Calculated properties

With DFT (PBEsol), we obtain for trigonal VSi<sub>3</sub>C<sub>4</sub> in No. 156 a total magnetic moment of 0.50 μB/formula unit. Calculations on pyrochlore ytterbium titanate with revPBE+D3 yield a total magnetic moment of 2.00 μB/formula unit.